Calculated properties

[r2SCAN] LiPaUO6 (Pbcn): formation energy = -3.33 eV/atom
[LDA] tetragonal PbZn4Te5 (I4/mmm, No. 139) (remark: doubtful: it includes the strain energy of another functional's geometry): formation energy = -0.09 eV/atom
[r2SCAN] tetragonal TiAl (I41/amd, No. 141): formation energy = -0.41 eV/atom; vs experiment: TiAl (P4/mmm): formation enthalpy -75.32 kJ/mol
[MS2] cubic Nb2MoRu (Fm-3m, No. 225): formation energy = -0.24 eV/atom
[r2SCAN] tetragonal Ce3Os4Ge13 (P42mc, No. 105): formation energy = -0.35 eV/atom
[WC] orthorhombic ReIr5 (Cmmm, No. 65) (remark: doubtful: it includes the strain energy of another functional's geometry): formation energy = -0.10 eV/atom
[r²SCAN+D3(BJ)] C10H10Au2Cl2N2S2 (P-1): formation energy = -0.09 eV/atom
[MS1] tetragonal SrCa2LaNi (P4/mmm, No. 123): formation energy = -0.05 eV/atom
[r2SCAN] V7Ru (I4/mmm): formation energy = -0.20 eV/atom
[HSE06] cubic GdIn3 (Pm-3m, No. 221): formation energy = -0.50 eV/atom
[r2SCAN] fluorite-type PtGa2 (Fm-3m): formation energy = -0.63 eV/atom
[r2SCAN] triclinic Nb3S5 (P1, No. 1): formation energy = -1.31 eV/atom
[PET-OMat-S (machine-learned potential)] Cu2ScAlSe4 (I-42m): formation energy = -0.80 eV/atom
[r2SCAN] rhombohedral Mg2Cd2ZnTe5 (R3m, No. 160): formation energy = -0.75 eV/atom
[r²SCAN+rVV10] triclinic BaAsSe2F (P-1, No. 2): formation energy = -1.85 eV/atom
[PBEsol] Ti4CrFeC4H2 (P4mm): formation energy = -0.61 eV/atom
[r²SCAN+rVV10] orthorhombic La2Co4SbAs3 (Amm2, No. 38): formation energy = -0.71 eV/atom
[r2SCAN] rhombohedral In3SbO6 (R-3, No. 148): formation energy = -1.55 eV/atom
[PBEsol] rhombohedral LiYSSe (R3m, No. 160): formation energy = -1.82 eV/atom
[r2SCAN] tetragonal Hf2TiInN (P4/mmm, No. 123): formation energy = -0.90 eV/atom
[r2SCAN] hexagonal Y2Rh9B6 (P6/mmm, No. 191): formation energy = -0.70 eV/atom
[HSE06] cubic Ba2ZnSeO6 (Fm-3m, No. 225): formation energy = -1.77 eV/atom
[vdW-DF2] orthorhombic La8Sb2SeS5 (Fmmm, No. 69) (remark: doubtful: it includes the strain energy of another functional's geometry): formation energy = -1.96 eV/atom
[r2SCAN] tetragonal HgCd4Te5 (I-4, No. 82): formation energy = -0.50 eV/atom
[r2SCAN] tetragonal Mg3ZnO4 (P4/mmm, No. 123): formation energy = -2.67 eV/atom
[r²SCAN+rVV10] Gd2SnO5 (R3m): formation energy = -3.13 eV/atom
[MACE-MPA-0 (machine-learned potential)] trigonal K2Li4UO6 (P-3m1, No. 164): formation energy = -2.28 eV/atom
[r2SCAN] hexagonal Hf6ZrTi2 (P6/mmm, No. 191): formation energy = 0.05 eV/atom
[r2SCAN] tetragonal Y5Au4Zn (P4/mmm, No. 123): formation energy = -0.81 eV/atom
[r²SCAN+rVV10] NiPSe3 (C2/m): formation energy = -0.28 eV/atom
[r2SCAN] orthorhombic Ca5Ag2Au2 (Cmce, No. 64): formation energy = -0.51 eV/atom
[r2SCAN] monoclinic Ho2Sc2BCl5 (C2/m, No. 12): formation energy = -1.93 eV/atom